First-principles data

When CoPd2Pt in P4mm, tetragonal is calculated with r2SCAN with spin–orbit coupling, the spin magnetisation is 0.63 T.

We ran r2SCAN with HSE06 band edges on a F dopant on a Se site in ZnBe2Se3 in Cc, monoclinic (Wyckoff position 4a (0.14, 0.1, 0.39)) and found that its zero phonon line (electron capture at charge 0) is 1.83 eV, its relaxation energy (electron capture at charge 0) is 1.09 eV, its mean phonon energy (electron capture at charge 0) is 22 meV, its lower bound on the Huang Rhys factor (electron capture at charge 0) is 49.0, its classical barrier to nonradiative capture (electron capture at charge 0) is 0.12 eV and its emission peak if radiative (electron capture at charge 0) is 0.74 eV.

When Mg5ScPd3Zn3 in Imm2, orthorhombic is calculated with DFT (r2SCAN), the volume is 17 Å³/atom.

When Ba2CrF6 in P2_1/c, monoclinic is calculated with r2SCAN+U, the energy above hull is 83 meV/atom and the density is 4.65 g/cm³.